First-principles data

According to r²SCAN+rVV10, VPt2S6 (space group R-3) (spins alternating (10-11) planes) has a volume per atom of 19 Å³/atom.
At the r2SCAN meta-GGA level, LiSiF5 (space group C2/c) shows an electron effective mass at 15° from the c axis of 0.64 m_e, an electron effective mass at 15° from the normal to the bc plane of 0.68 m_e and an effective mass of electrons along the crystallographic b axis of 0.71 m_e.
According to r²SCAN+rVV10, C24H12Cl4O8S8 (space group C2/m) has a ΔH_f of -0.2 eV per atom.
At the rVV10 level, cubic cobalt diselenide shows a total magnetic moment per atom of 0.3 Bohr magnetons per atom.
At the r2SCAN meta-GGA level, Li4TiTcO6 (space group C2) shows a m_h* (∥ a) of 8.5 m_e and a hole mass along the b-axis of 11 m_e.
At the HSE06 hybrid DFT level, SrPbSn2O6 (space group I-42m) shows a volume per atom of 13 Å³/atom.
At the r2SCAN meta-GGA level, Ba3Ir (21-30) (space group P63/mcm) shows an E_surf of 0.2 J/m^2.
At the r²SCAN+rVV10 level, NaEu(C2O4)(SO3)·3H2O (space group P-1) shows an elastic stiffness C45 of 2.5 GPa, an elastic stiffness C46 of -0.2 GPa and an elastic stiffness C56 of -5.0 GPa.
According to r2SCAN meta-GGA, Bi4Ru2O11 (010) (space group P-1) (BiO-terminated, with O and Bi beneath) has a direction-averaged surface stress (tensile positive) of 0.6 N/m.
According to r²SCAN + spin-orbit coupling, SrPdP2O7 (space group Imma) (remark: The undoped crystal's own electrons and holes change the coefficient by 10 μV/K or more up to 10¹⁹ per cm³ at 900 K, and the second set's often at heavier doping and lower temperature too. Those values hang on the gap, and on giving electrons and holes the same relaxation time. r2SCAN usually makes a gap too narrow. HSE06 gives these bands a gap of 2.55 eV) has a σ/τ (undoped, 600 K) of 0.0034 ×10¹⁸ per Ω m s and a σ/τ (undoped, 900 K) of 0.094 ×10¹⁸ per Ω m s.
According to r2SCAN meta-GGA, Cu2Ti3O8 (space group C2/m) (at 300 kelvin) has a phonon thermal conductivity in the a direction inside one 100 nm grain of 1.9 W/(m K), a grain-interior phonon thermal conductivity parallel to b at 100 nm grain size of 3.0 W/(m K) and a c-axis κ_ph within one 100 nm crystallite of 2.7 W/(m K).
At the r²SCAN+rVV10 level, Cmcm InVO4(010) on R-3m YOF(01-12), fit 2 shows a work of separation W_sep of 0.980 J/m^2, a smallest cross-interface atomic separation of 1.86 Å and an interfacial dipole shift of 1.25 eV.
According to r²SCAN + spin-orbit coupling, KBaGdWO6 (space group F-43m) has a Gd orbital moment for magnetization along the a axis of 0.012 μ_B.
According to r2SCAN meta-GGA, Dy3Ir3Ga8 (space group Immm) has an electronic DOS at the Fermi energy of 0.43 per eV per atom.
According to HSE06 hybrid DFT, O_{P} in Ca3Al2P4 (space group C2/c) (Wyck. 8f, x/a = 0.16, y/b = 0.09, z/c = 0.94) has a charge-state transition level (+/−) referenced to the VBM of 1.74 eV and a charge-state transition level (+/−) under the CBM of 0.19 eV.
At the r²SCAN+rVV10 level, BiCuTe2 (space group Pnma) shows a phonon MFP at 50% of cumulative κ_L at 300 K from the Boltzmann transport equation with r2SCAN of 44.0 nm and a τ_4ph⁻¹/τ_tot⁻¹ for heat-carrying modes (r2SCAN-BTE, T = 300 K) of 15.2 %.
According to r2SCAN meta-GGA, Sc6ON2 (space group P-3m1) has a density of 3.65 g/cc, a formation energy with respect to competing phases of 103 meV/atom, a cohesion energy of 5.70 eV per atom and a Fermi-level density of states of 0.40 per eV per atom.
According to HSE06 + spin-orbit coupling, holes in Bi8Te9 (space group R-3m) has a Seebeck coefficient (1e+18 cm⁻³ doping, 300 K) of 33 μV K⁻¹, a Seebeck coefficient (1e+19 cm⁻³ doping, 300 K) of 36 μV K⁻¹, a Seebeck coefficient (1e+20 cm⁻³ doping, 300 K) of 29 μV K⁻¹ and a Seebeck coefficient (1e+21 cm⁻³ doping, 300 K) of 24 μV K⁻¹.
According to r2SCAN meta-GGA, KNaPrNbO5 (space group P4/nmm) has a wavenumber ν̃ of the most intense IR line of 364 cm^-1, a maximum IR mode intensity of 1797 km/mol, a total intensity of the IR-active modes of 5983 km/mol and a highest polar LO phonon frequency of 853 cm^-1.
According to WC, Hf2Mn4Al3 (space group P-3m1) (ferromagnetic order) has a ΔH_f of -0.3 eV per atom.
At the r²SCAN+U level, Fe9Al15O32 (space group C2) shows an elastic stiffness C11 of 347 GPa, an elastic stiffness C12 of 148 GPa, an elastic stiffness C13 of 125 GPa, an elastic stiffness C22 of 339 GPa, an elastic stiffness C23 of 120 GPa and an elastic stiffness C33 of 363 GPa.
At the HSE06 hybrid DFT level, Rb2PdOSe (space group Imm2) shows a lowest ω_opt(Γ) (< 0 if imaginary) of 46.40 cm^-1.
At the r2SCAN meta-GGA level, CoNi (space group R-3m) shows an average Bader charge of Co of 0.05 e and an average Bader charge of Ni of -0.05 e.
According to r²SCAN+D3(BJ), PdSnSe4 (space group P2/m) has a ΔH_f of -0.4 eV per atom.